DFT results

| compound | symmetry | functional | colour CIELAB (L*) | colour CIELAB (a*) | colour CIELAB (b*) | colour CIELAB (C*) |
|---|---|---|---|---|---|---|
| La3MgAg2 | P4/mmm | r²SCAN | 79 | -5 | 6 | 8 |